Calculated properties

## BiCuTe2 in P3m1
the study of doping limits (r2SCAN+rVV10, against HSE06's band edges) results
p-type doping limit above the valence-band top: -0.16 eV
n-type doping limit below the conduction-band bottom: 0.85 eV
higher doping limit: 0.85 eV

## V2O3(SO4)2 in C2/c
the study of doping limits (r2SCAN, against HSE06's band edges) results
p-type doping limit above the valence-band top: 1.57 eV

## monoclinic ThONH in P2₁/m
the study of doping limits (r2SCAN, against HSE06's band edges) results
p-type doping limit above the valence-band top: 1.88 eV

## orthorhombic CaO₃ in Aea2
the study of doping limits (r2SCAN, against HSE06's band edges) results
p-type doping limit above the valence-band top: -0.75 eV

## rhombohedral Be₂TiO₄ in R-3
the study of doping limits (r2SCAN, against HSE06's band edges) results
p-type doping limit above the valence-band top: 1.35 eV
n-type doping limit below the conduction-band bottom: 0.42 eV